Crystal & Symmetry & Theory & ε$_s$ \\
\hline
KLiPb$_2$S$_3$ & Cm, monoclinic & r²SCAN & 23 \\